Computed values

Formula  Symmetry  Case  Functional  Remark  Result
Cu2MnO5  C2/m  -  PBEsol  -  electronic density of states near the Fermi level (within about 0.4 eV) 0.527 states/eV per atom
WInN3  Pna21  -  r2SCAN  -  net magnetization 0.00 μB/atom
Sr6AsP2At3  C2/m  -  SCAN  doubtful  hole conductivity effective mass (directional harmonic mean) 0.808 m0
Sn2Ni  Fm-3m  -  optPBE-vdW  -  volume per atom 21.2 Å³/atom
TlMnSbS3  P21/m  -  r2SCAN+rVV10  -  distance to the convex hull 52 meV atom⁻¹; energy of cohesion 3.57 eV/atom; D_calc 4.99 g/cc; formation energy E_f calculated with spin–orbit coupling (SOC) -0.565 eV/atom
TiCe2Li3Se6  C2/m  -  r2SCAN  -  CBM effective mass 4.20 m0
Nb7Sr16AsO24N8  Amm2  -  r2SCAN  -  net magnetization 0.00 μB/atom
Mn5Si3-type Y5Si3  -  Co dopant on a Si site, 1 in 12  PET-OMat-S (machine-learned potential)  -  substitution energy E_sub 2.05 eV
Cu2MgSiSe2S2  C2  (001) surface, ending in half a plane of Mg over Se, from the bulk band edges  HSE06  -  E_vac − E_VBM 5.67 eV
HfMgTeO6  P-31c  -  r2SCAN  -  volume per atom 11.9 Å³/atom
rock-salt InN  Fm-3m  holes  r2SCAN + spin-orbit coupling  The undoped crystal's own electrons and holes change the coefficient by 10 μV/K or more up to 10¹⁹ per cm³ at 600 K and up to 10²⁰ at 900 K, and the second set's often at heavier doping and lower temperature too. Those values, of which some even have their sign reversed, hang on the gap, and on giving electrons and holes the same relaxation time. r2SCAN usually makes a gap too narrow. HSE06 gives these bands a gap of 0.96 eV  peak thermoelectric power factor per relaxation time at room temperature 160 ×10¹⁰ W/(m K² s); peak thermoelectric power factor per relaxation time at 600 K 260 ×10¹⁰ W/(m K² s); peak thermoelectric power factor per relaxation time at 900 K 330 ×10¹⁰ W/(m K² s)
HfSiO4  I41/amd  P on Si's site next to Si on Hf's site  r2SCAN  -  complex binding energy (P_Si (q = +1) + Si_Hf (q = 0) → (P_Si-Si_Hf) (q = +1), energy released on pairing) 0.60 eV; complex binding energy (P_Si (q = +1) + Si_Hf (q = -1) → (P_Si-Si_Hf) (q = 0), energy released on pairing) 0.79 eV
Y2In3Si2  C2/m  -  r2SCAN  -  real dielectric function ε1(633 nm) -2.3; imaginary part of the dielectric constant at a wavelength of 633 nm 29
C18H12Fe2O7S  P-1  57Fe Mössbauer parameters  r2SCAN+rVV10  -  average isomer shift relative to α-Fe -0.10 mm/s
PtMgY  Pnma  -  r2SCAN  -  D(EF) 0.49 per eV per atom
CuCsSe  Cmcm  (100) surface plane, 8.2 Å film  HSE06  -  surface energy σ 0.28 J/m^2